| Compound | Space group | Functional | Result |
|---|---|---|---|
| Ir3B2 | Imma | MACE-MPA-0 (machine-learned potential) | volume of the unit cell 236.5 Å³; number of formula units Z 4 |
| NaLiTaNbO6 | R3 | DFT-PBE | volume of the unit cell (hexagonal axes) 349.2 Å³; number of formula units Z 3; volume per atom 11.64 Å³ |
| Zn4GeSb4 | P-43m | r2SCAN+D4 | volume of the unit cell 235.5 Å³; number of formula units Z 1 |
| GaGeSi4Se | P-3m1 | r2SCAN+rVV10 | volume of the unit cell (Z = 2) 304.2 Å³ |
| Co2Pd2Pt5 | P-1 | DFT (r2SCAN) | volume of the conventional unit cell 130.3 Å³; number of atoms in the cell 9 |
| NiAs-type PtSn | - | r2SCAN+D3 | conventional cell volume (Z = 2) 80.04 Å³; volume per atom 20.01 Å³ |
| Zr3Sn7O20 | P2/c | hybrid DFT (HSE06) | unit-cell volume (60 atoms) 720.0 Å³ |
| CrSi2-type NbGe2 | - | DFT (r2SCAN) | volume of the unit cell (Z = 3) 145.5 Å³ |